Calculated properties

formula & space group & case & method & remark & calculated band gap [eV] \\
\hline
cubic Cd$_4$As$_2$I$_3$ & #205 & - & HSE06 hybrid DFT & - & 2.06 \\
orthorhombic YMoO$_3$ & #62 & (100) surface, 11.8 Å film & HSE12s & not the ground state & 1.22 \\
orthorhombic HfPb$_2$GeO$_8$ & #65 & - & HSE03 & - & 1.72 \\
hexagonal Mo$_2$CuAl$_3$ & #194 & - & revTPSS & - & 0.00 \\